Computed values

crystal & space group & functional & remark & result \\
\hline
triclinic Na$_4$PbO$_4$ (sodium lead oxide) & P-1 & r2SCAN meta-GGA & - & elastic tensor component C$_{45}$ 2.7 GPa; elastic tensor component C$_{46}$ 2.1 GPa; elastic tensor component C$_{56}$ 1.9 GPa \\
Y4Ga2Sn5 & P2/m & r2SCAN meta-GGA & - & elastic tensor component C$_{44}$ 45.7 GPa; elastic tensor component C$_{55}$ 38.8 GPa; elastic tensor component C$_{66}$ 50.7 GPa; elastic tensor component C$_{15}$ -2.2 GPa; elastic tensor component C$_{25}$ 0.9 GPa; elastic tensor component C$_{35}$ 0.8 GPa \\
tetragonal Co-Rh-Al compound CoRh$_2$Al$_4$ & P4/mmm & r2SCAN meta-GGA & - & elastic tensor component C$_{11}$ 282 GPa; elastic tensor component C$_{12}$ 76.2 GPa; elastic tensor component C$_{13}$ 117 GPa; elastic tensor component C$_{33}$ 248 GPa; elastic tensor component C$_{44}$ 80.3 GPa; elastic tensor component C$_{66}$ 51.8 GPa \\
monoclinic MnHfSe$_4$ (manganese hafnium selenide) & P2/m & r2SCAN+rVV10 & - & elastic tensor component C$_{44}$ 9.7 GPa; elastic tensor component C$_{55}$ 9.8 GPa; elastic tensor component C$_{66}$ 42.1 GPa; elastic tensor component C$_{15}$ -4.7 GPa; elastic tensor component C$_{25}$ 3.7 GPa; elastic tensor component C$_{35}$ -0.5 GPa \\
Zn2ZrF8 & C2/m & r2SCAN meta-GGA & - & elastic tensor component C$_{11}$ 135 GPa; elastic tensor component C$_{12}$ 42.2 GPa; elastic tensor component C$_{13}$ 57.5 GPa; elastic tensor component C$_{22}$ 179 GPa; elastic tensor component C$_{23}$ 47.4 GPa; elastic tensor component C$_{33}$ 99.6 GPa \\
monoclinic SrLa$_2$F$_8$ (strontium lanthanum fluoride) & Cm & r2SCAN meta-GGA & elastically unstable & elastic tensor component C$_{44}$ 18.2 GPa; elastic tensor component C$_{55}$ 22.2 GPa; elastic tensor component C$_{66}$ 5.3 GPa; elastic tensor component C$_{15}$ 1.0 GPa; elastic tensor component C$_{25}$ 4.1 GPa; elastic tensor component C$_{35}$ -5.2 GPa \\
orthorhombic V-W-Co-Ir compound VWCoIr & Pmmm & r2SCAN meta-GGA & - & elastic tensor component C$_{11}$ 319 GPa; elastic tensor component C$_{12}$ 212 GPa; elastic tensor component C$_{13}$ 229 GPa; elastic tensor component C$_{22}$ 457 GPa; elastic tensor component C$_{23}$ 220 GPa; elastic tensor component C$_{33}$ 376 GPa \\
monoclinic YBiO$_3$ (yttrium bismuth oxide) & C2/c & r2SCAN meta-GGA & - & elastic tensor component C$_{46}$ 13.2 GPa \\
CaTiVO5 & C2/c & r2SCAN+U & elastically unstable & elastic tensor component C$_{46}$ 61.8 GPa \\
tetragonal Sc$_2$WSi$_2$ (scandium tungsten silicide) & P4/mbm & r2SCAN meta-GGA & - & elastic tensor component C$_{11}$ 309 GPa; elastic tensor component C$_{12}$ 88.4 GPa; elastic tensor component C$_{13}$ 80.5 GPa; elastic tensor component C$_{33}$ 189 GPa; elastic tensor component C$_{44}$ 110 GPa; elastic tensor component C$_{66}$ 112 GPa \\
monoclinic Cs$_2$Hg$_3$I$_8$·H$_2$O & Cm & r2SCAN+rVV10 & - & elastic tensor component C$_{11}$ 23.0 GPa; elastic tensor component C$_{12}$ 9.1 GPa; elastic tensor component C$_{13}$ 6.6 GPa; elastic tensor component C$_{22}$ 21.5 GPa; elastic tensor component C$_{23}$ 7.9 GPa; elastic tensor component C$_{33}$ 20.5 GPa \\
Ni(NH3)2Br2 & C2/m & r2SCAN+U+rVV10 & - & elastic tensor component C$_{46}$ 3.2 GPa \\